First-principles data

Calculations on VRhB₃ (Cmcm, No. 63) with r²SCAN yield a ρλ product along the least favorable axis of 28.6 ×10⁻¹⁶ Ω m².
With r²SCAN, we obtain for BaSnTeO₆ (P312, No. 149) a hole effective mass in the ab plane of 6.6 mₑ and a hole effective mass along c of 4.1 mₑ.
Calculations on Ag₃PdCl₆F₂ (C2/m, No. 12) with HSE06 yield a computed electronic band gap of 0.18 eV.
Calculations on Ti₄AlN₂ (Cmcm, No. 63) with r²SCAN yield an elastic stiffness constant C11 of 331 GPa, an elastic stiffness constant C12 of 117 GPa, an elastic stiffness constant C13 of 115 GPa, an elastic stiffness constant C22 of 301 GPa, an elastic stiffness constant C23 of 127 GPa and an elastic stiffness constant C33 of 312 GPa.
Calculations on nickel germanide (NiGe) (P4/nmm, No. 129) with r²SCAN yield a Ni 3d partial density of states at the Fermi level per eV per Ni atom of 0.31, a Ge 4s partial density of states at the Fermi level per eV per Ge atom of 0.050 and a Ge 4p partial density of states at the Fermi level per eV per Ge atom of 0.19.
Calculations on electrons in Rb₂Au₃Tl (Pmma, No. 51) with r2SCAN+SOC (remark: The undoped crystal's own electrons and holes change the coefficient by 10 μV/K or more up to 10²⁰ per cm³ at 300 K, up to 10²⁰ at 600 K and up to 10²¹ at 900 K, and the second set's often at heavier doping and lower temperature too. Those values hang on the overlap, and on giving electrons and holes the same relaxation time. r2SCAN can close a real gap. HSE06 gives these bands no gap) yield a maximum power factor divided by relaxation time at 300 K of 3.9 ×10¹⁰ W/(m K² s), a maximum power factor divided by relaxation time at 600 K of 11 ×10¹⁰ W/(m K² s) and a maximum power factor divided by relaxation time at 900 K of 19 ×10¹⁰ W/(m K² s).
With r2SCAN+U, we obtain for FePtSbO₆ (P3̄1c, No. 163) an electron effective mass m* of 7.10 mₑ.
Calculations on TmAuGe (P6₃mc, No. 186) with r2SCAN+SOC (remark: The undoped crystal's own electrons and holes change the coefficient by 10 μV/K or more up to 10²⁰ per cm³ at 300 K, up to 10²⁰ at 600 K and up to 10²⁰ at 900 K, and the second set's often at heavier doping and lower temperature too. Those values, of which some even have their sign reversed, hang on the overlap, and on giving electrons and holes the same relaxation time. r2SCAN can close a real gap) yield a thermopower S (undoped, a direction, 300 K) of -37 μV K⁻¹, a thermopower S (undoped, a direction, 600 K) of -33 μV K⁻¹, a thermopower S (undoped, a direction, 900 K) of -24 μV K⁻¹, a Seebeck tensor component Scc at 300 K without doping of -51 μV K⁻¹, a Seebeck tensor component Scc at 600 K without doping of -65 μV K⁻¹ and a Seebeck tensor component Scc at 900 K without doping of -57 μV K⁻¹.
With r2SCAN+rVV10, we obtain for C₁₅H₁₃Cl₂N₅Zn (C2/c, No. 15) an energy above hull (E_hull) of 185 meV per atom, a cohesion energy of 4.99 eV/atom and a ρ_calc of 1.75 g/cm^3.
Calculations on ZnRhF₆ (R3̄, No. 148) (+2.4% (0001) biaxial strain, out-of-plane dimension fixed) with PBEsol yield a lowest optical-branch frequency at the BZ center (negative for an imaginary mode) of 108.7 cm-1.
Calculations on Mn₂IrS₆ (P1̄, No. 2) with r2SCAN+rVV10 yield an elastic stiffness constant C44 of 34.0 GPa, an elastic stiffness constant C55 of 41.6 GPa, an elastic stiffness constant C66 of 21.6 GPa, an elastic stiffness constant C14 of 10.7 GPa, an elastic stiffness constant C15 of -0.1 GPa and an elastic stiffness constant C16 of 0.1 GPa.
With r²SCAN, we obtain for AcPdSbH (P3m1) an electric field gradient Vzz at Ac of 5.79 ×10²¹ V/m², a quadrupole asymmetry parameter for actinium of 0.00, an electric field gradient Vzz at Pd of 3.06 ×10²¹ V/m², a quadrupole asymmetry parameter for palladium of 0.00, a size of the Pd NMR quadrupolar coupling CQ of 48.8 MHz and a highest ν_NQR(Pd) of 14.6 MHz.
Calculations on TaNbNi₁₄ (P4/mmm, No. 123) with r²SCAN yield a DOS(EF) of 0.75 per eV per atom.
With r²SCAN, we obtain for Ba4N2HI (R-3m) (+2.25% uniaxial strain along [0001]) a static k value of 56.5.
With r²SCAN, we obtain for Y₅Cu₄In (P4/mmm, No. 123) a mean Bader basin volume V_Bader of Y of 17.0 Å^3, a mean Bader basin volume V_Bader of Cu of 25.2 Å^3 and a mean Bader basin volume V_Bader of In of 33.3 Å^3.
With HSE06, we obtain for Cs₄Pd₂Te₃Se (C2/m, No. 12) (ordered, space group Cm, 0% unlike pairs) a heat of formation of -0.99 eV/atom.
Calculations on B₂AsP (P4̄m2, No. 115) with r²SCAN (remark: signs depend on the cell's orientation) yield a piezoelectric matrix element e15 (stress-charge form) of -0.16 C/m² and a piezoelectric matrix element e31 (stress-charge form) of -0.16 C/m².
Calculations on HfZrZnAg (P4mm, No. 99) with optB86b-vdW yield a heat of formation of -0.13 eV/atom.
Calculations on SrCr₂F₆ (C2/m, No. 12) with r2SCAN+U yield a me* at 9° from [101] of 8.9 mₑ and a me* at 18° from [101̄] of 33 mₑ.
With HSE06+SOC, we obtain for holes in monoclinic Ga2S3 (Cc) a Seebeck coefficient at 300 K and a carrier concentration of 1e+18 cm⁻³ of 599 μV K⁻¹, a Seebeck coefficient at 300 K and a carrier concentration of 1e+19 cm⁻³ of 402 μV K⁻¹, a Seebeck coefficient at 300 K and a carrier concentration of 1e+20 cm⁻³ of 219 μV K⁻¹ and a Seebeck coefficient at 300 K and a carrier concentration of 1e+21 cm⁻³ of 74 μV K⁻¹.
With PBEsol, we obtain for VAu₃ (I4/mmm, No. 139) (remark: not the ground state) a heat of formation of 0.03 eV/atom.
With PBEsol, we obtain for stannite-type Cu₂HgGeS₄ ((110)-plane biaxial strain: -1%) a lowest optical-branch frequency at the BZ center (negative for an imaginary mode) of 41.28 cm-1.
With r2SCAN+rVV10, we obtain for Mo₂TeSe₃ (P3m1, No. 156) (calculated at 600 K) a phononic part of the thermal conductivity for heat flow along the crystallographic a axis of 19 W/m·K, a lattice contribution to the b-axis thermal conductivity of 19 W/m·K and a lattice thermal conductivity along the c axis of 0.88 W/m·K.
Calculations on FeCr₂O₆ (P4₂/mnm, No. 136) with r2SCAN+U yield a volume of 9.7 A^3/atom.